Computed values

Mg2HgCdTe4 (space group I-42m) was studied in HSE06, where its computed smallest direct band-gap energy E_g,dir equals 1.85 eV. Within r2SCAN, Ga₂IrCa₂ (space group C2/m, no. 12) is found to have a reflectivity (450 nm) of 48 %, a reflectivity (550 nm) of 51 %, a reflectivity (633 nm) of 50 % and a reflectivity (650 nm) of 50 %. Vacancy-assisted diffusion of substitutional tin on magnesium sites in rocksalt magnesium oxide (neutral) was studied in HSE06, where its ΔE_m for 3D migration equals 3.03 eV and its energy of the highest saddle point for an impurity jump equals 3.03 eV. Cu₃Pt₂Ba (space group P6/mmm, no. 191) was studied in r2SCAN, where its interband part of Im ε(ω) at a photon energy of 3 eV equals 11 and its interband part of Im ε(ω) at a photon energy of 5 eV equals 4.7. A titanium-on-zirconium substitution in amorphous O₆₃.₆₄Zr₁₈.₁₈Al₁₈.₁₈ was studied in HSE06 (remark: this method failed its lab check; a learned potential made the glass; the carrier often lies away from the defect), where its site-to-site standard deviation of the ε(+1/0) transition level relative to the valence band maximum equals 0.16 eV and its site-to-site standard deviation of the ε(-1/-2) transition level relative to the valence band maximum equals 0.20 eV. Ir₄FeRu (space group Pmmm, no. 47) was studied in PBEsol, where its atomic volume equals 13.5 Å³/atom. Within Boltzmann equation in PET-MAD, on a structure that the potential relaxed and DFT didn't, AuZnCuSiTe₄ (space group I4̄, no. 82) (temperature: 300) is found to have a mean lattice thermal conductivity κ_L at 300 K (BTE, machine learning potential) of 1.00 W/m-K, a lattice contribution to the thermal conductivity at 300 K, maximum over all directions (Boltzmann transport, machine-learnt potential) of 1.10 W/m-K, a lattice thermal conductivity along the least conductive direction at 300 K (BTE, machine-learned potential) of 0.81 W/m-K, a ratio of largest to smallest principal lattice thermal conductivity at 300 K from the phonon Boltzmann equation with a machine-learnt potential of 1.35, a MLIP-BTE average κ_lat at 300 K with no isotope scattering of 1.01 W/m-K and a mode-averaged relative phonon linewidth ⟨Γ/ω⟩ (MLFF + BTE, 300 K) of 5.14 %. Within HSE06, hole-type charge carriers in Bi₂DyO₄Cl (space group P4/mmm, no. 123) is found to have a thermoelectric power (TEP) at 600 K with doping of 1e+18 per cubic centimetre of 667 uV/K, a thermoelectric power (TEP) at 600 K with doping of 1e+19 per cubic centimetre of 469 uV/K, a thermoelectric power (TEP) at 600 K with doping of 1e+20 per cubic centimetre of 277 uV/K and a thermoelectric power (TEP) at 600 K with doping of 1e+21 per cubic centimetre of 124 uV/K. Within r2SCAN, Ba2Pt6AsP (space group R-3m) (remark: metallic, and in good metals electrons carry most of the heat) is found to have a ratio of bulk to shear moduli (K/G) of 3.67, a speed of longitudinal sound waves of 3.72 km s⁻¹, a S-wave velocity V_S of 1.66 km s⁻¹, an average acoustic velocity of 1.88 km s⁻¹, a Debye temperature of 203 K and an amorphous limit of the lattice thermal conductivity of 0.52 W/m-K. Cd₃HgSb₃As₂P₃ (space group P1, no. 1) was studied in HSE06, where its computed smallest direct band-gap energy E_g,dir equals 0.52 eV, its D_calc equals 6.00 g cm⁻³ and its energy relative to competing phases equals 70 meV/atom. Al₄Ga₃PdBa₂ (space group P4̄m2, no. 115) was studied in r2SCAN, where its formation enthalpy equals -0.48 eV per atom. Within PBEsol, Al7NP3As3 (space group R3m) is found to have a Voigt–Reuss–Hill shear modulus of 24.97 GPa, a Young's modulus (Voigt–Reuss–Hill average) of 68.21 GPa, an elastic modulus C11 of 110.8 GPa, an elastic modulus C12 of 87.93 GPa and an elastic modulus C13 of 48.14 GPa. Within HSE06, YAgW2O8 (space group C2/m) is found to have a computed band gap E_g of 4.51 eV. ordered Sn₀.₄Ge₀.₆ (space group Imma, no. 74) was studied in PET-OMAD-S (machine-learned potential), where its incompressibility equals 51 GPa. Au₂Hf₃ (space group I4/mmm, no. 139) was studied in r2SCAN, where its incompressibility equals 133 GPa. AsTeS2 (space group P1) was studied in r2SCAN+rVV10 (remark: doubtful: it includes the strain energy of another functional's geometry), where its formation enthalpy equals -0.09 eV per atom. Within r2SCAN+rVV10, P6̄2m TaN (101̄0)/P6₃/m Ba₄Ta₂O₉ (0001) (remark: this method failed a lab check: work of separation) is found to have an interfacial work of separation of 2.08 J/m2. Cr3Si-type RhNb₃ was studied in r2SCAN, where its fraction of the positive contribution to thermal expansion canceled by modes with negative Grüneisen parameters at 300 K (r2SCAN) equals 0.00 %, its mean linear thermal expansion coefficient at 300 K within the full quasi-harmonic approximation (r2SCAN) equals 5.6 ×10⁻⁶ K⁻¹ and its thermal stress coefficient on Si (CTE from r2SCAN) equals 1.03 MPa/K. Mn₂TlO₄ (space group C2/c, no. 15) was studied in r2SCAN+U, where its principal component of the electric field gradient at the thallium site equals 3.09 ×10²¹ V/m² and its η of the EFG at Tl equals 0.30. SnCoLi₄O₆ (space group C2, no. 5) was studied in r2SCAN+U, where its atomic volume equals 9.0 Å³/atom. Within PBEsol+DMFT, Ti3HfCN3 (space group I4mm) is found to have a largest paramagnetic-state d-shell local moment at long times of 0.103 μ_B, a maximum instantaneous local moment of a d shell of 1.456 μ_B and a quasiparticle mass renormalization of 1.148. Within r2SCAN with HSE06 band edges, a silver antisite on the tellurium site in ordered AgTe₀.₅S₁.₅ (space group Cc, no. 9) is found to have a d_FC (electron capture, initial charge state 0) of 0.26 eV, an average phonon energy ⟨ħω⟩ for electron trapping at a defect of charge 0 of 21 meV and a PL FWHM (300 K, electron capture, initial charge 0) of 0.28 eV. HfYGe (space group I4/mmm, no. 139) was studied in r2SCAN, where its net magnetization equals 0.22 T and its spin polarization at E_F equals -2 %. Within PBEsol+D3, AlGa₂In₃P₆ (space group Pm, no. 6) (+6.75% shear strain between [010] and [100]) is found to have a reciprocal of the direction-averaged inverse hole effective mass of 0.214 m_0.